crystal; functional; bulk modulus [GPa]
C14 ScOs2; r2SCAN meta-GGA; 252